AuRhS2 (#166) / HISS / lowest zone-center optical phonon frequency (negative if imaginary): 89.41 1/cm
YAg2(103) surface (#139) / r2SCAN+rVV10 / surface formation energy: 1.50 J/m^2
Ag3P11 (Cm), -4.5% biaxial strain in the (001) plane / mTASK / hole effective mass m_h* harmonically averaged over directions: 0.329 m_e
LiAsN2 (I-42d) / PET-MAD-S 1.6 (machine-learned potential) / lowest zone-center optical phonon frequency (negative if imaginary): 288.2 1/cm
ordered BeGeP1.5Sb0.5 (#5), on the lattice of Be2Ge2P3As / DFT-r2SCAN / theoretical minimum direct band gap: 0.945 eV
La2Ir7Al12 (#174) / DFT-r2SCAN / unscreened plasma energy of the conduction electrons: 2.56 eV / smallest eigenvalue of the unscreened plasma frequency tensor: 0.97 eV / first (lowest) plasmon energy: 16.61 eV / α_s (opaque sample): 49 % / light transmittance τ_v of a 10 nm layer: 27 % / hyperbolic window width: 0.00 eV
Ta2Pt3Se8 (#55), vanadium replacing Ta / r2SCAN with HSE06 band edges / zero-phonon line for hole capture in charge state -1: 1.01 eV / structural relaxation energy after a defect of charge -1 captures a hole: 0.08 eV / luminescence peak if a centre of charge -1 captures a hole radiatively: 0.92 eV / emission linewidth at 300 K for hole capture by the -1 charge state: 0.16 eV
Cs2GdYO4 (#164) / DFT-r2SCAN / formation energy from the elements: -2.85 eV per atom
MgAs2 (#98) / SCAN / hole effective mass m_h* harmonically averaged over directions: 0.324 m_e
Ta3Si (#82) / DFT-r2SCAN / ε_2^inter(0.5 eV): 79 / ε_2^inter(0.75 eV): 55 / ε_2^inter(1 eV): 42 / ε_2^inter(1.25 eV): 36 / ε_2^inter(1.5 eV): 29 / ε_2^inter(2 eV): 24
VMoO2 (Pc) / r2SCAN+U / theoretical minimum direct energy gap: 0.30 eV
LaMnSbO (#129), at 300 K / DFT-r2SCAN / upper cut-off frequency enclosing 50% of the integrated spectral thermal conductivity κ(ω): 51 1/cm / upper cut-off frequency enclosing 90% of the integrated spectral thermal conductivity κ(ω): 172 1/cm
SrBiAsO6 (#149), +1.2% biaxial strain in the (0001) plane / PET-OMAD-S (machine-learned potential) / lowest zone-center optical phonon frequency (negative if imaginary): 112.0 1/cm
Zr2Cr3Fe (#12) / DFT-r2SCAN / electronic density of states at the Fermi level N(E_F): 0.67 per eV per atom
Li5TaO5 (C2/m), holes / HSE06 + SOC / maximum S²σ/τ at 300 K: 31 ×10¹⁰ W/(m K² s) / maximum S²σ/τ at 600 K: 55 ×10¹⁰ W/(m K² s) / maximum S²σ/τ at 900 K: 65 ×10¹⁰ W/(m K² s)
Co3Ga2Ge2 (#71) / DFT-r2SCAN / net spin moment: 0.21 μB/atom
TaPd2 (#71), +1.2% biaxial strain in the (001) plane / DFT-HSE06 / theoretical band-gap energy: 0.00 eV
Zr3Pd2Ga4 (#12) / DFT-r2SCAN / mean Bader charge on zirconium atoms: 1.38 e / mean Bader charge on palladium atoms: -1.22 e / mean Bader charge on gallium atoms: -0.42 e
ScCrB4 (#55) / DFT-r2SCAN / K_0: 218 GPa
BaSF (#12), at 300 K / DFT-r2SCAN / lattice thermal conductivity (κ_l) along [100]: 3.1 W/(m K) / b-direction phonon thermal conductivity k_ph: 3.2 W/(m K) / lattice thermal conductivity along the c axis: 2.4 W/(m K)
In2PaCl6 (#14) / r2SCAN+rVV10 / V_zz at the In nucleus: -1.34 ×10²¹ V/m² / EFG asymmetry parameter η at the In site: 0.45 / In quadrupolar coupling constant C_Q (absolute value): 25.0 MHz / highest NQR transition frequency for In: 4.10 MHz
Mg4SnS4Te (#160) / DFT-HSE06 (remark: doubtful) / electron effective mass: 0.40 m_e
SrAl4O7 (C2/c) / DFT-r2SCAN / heat capacity per unit mass at constant volume and 298 K: 0.651 kJ/(kg K)
YFe4As2 (#136) / DFT-r2SCAN / electronic density of states at the Fermi level N(E_F): 0.43 per eV per atom
SnS2 (P63/mmc) / r2SCAN+rVV10 / exfoliation energy: 19.5 meV/Å² / monolayer ionization potential: 6.69 eV / 2D magnetization M_2D of a freestanding layer: 0 μB per nm² / theoretical smallest direct bandgap minus fundamental bandgap of an isolated layer: 0.33 eV / theoretical band gap increase from bulk to freestanding monolayer: 0.66 eV
BaNbNiAs2 (#119) / DFT-r2SCAN / atomic volume: 22.3 Å³ per atom
Sn3TeSe8 (#166) / r2SCAN+D3(BJ) / lowest zone-center optical phonon frequency (negative if imaginary): 55.81 1/cm
CrO(PO4) (#9) / r2SCAN+U / linear pressure coefficient of E_g: -25.0 meV/GPa / theoretical volumetric deformation potential of the energy gap: 1.00 eV / theoretical logarithmic volume derivative of the minimum direct bandgap: 0.98 eV / d ln M/d ln V: 0.04 / bulk modulus (K): 39.9 GPa
HfTi2V6Mn3 (#71), -1.2% biaxial strain in the (001) plane / DFT-r2SCAN / lattice parameter a: 4.156 Å / lattice parameter b: 8.606 Å / c lattice constant: 8.995 Å / density: 7.688 g/cm³ / avg. NN distance r_NN: 2.491 Å / minimum first-shell coordination distance d_min of Ti: 2.544 Å
SrCuAgGeS3Se (#1), at 8 GPa / DFT-HSE06 (remark: doubtful: this method may have relaxed the cell to another structure than the given one) / lowest zone-center optical phonon frequency (negative if imaginary): 22.59 1/cm
La6Sn2ON (#225) / r2SCAN+rVV10 / intensity reflection coefficient at 450 nm: 42 % / intensity reflection coefficient at 550 nm: 48 % / intensity reflection coefficient at 633 nm: 46 % / intensity reflection coefficient at 650 nm: 46 %
CuH (P63mc) / HSE06 + SOC / σ_aa/τ at zero doping and T = 900 K: 0.00081 ×10¹⁸ per Ω m s / σ_cc/τ at zero doping and T = 900 K: 0.0035 ×10¹⁸ per Ω m s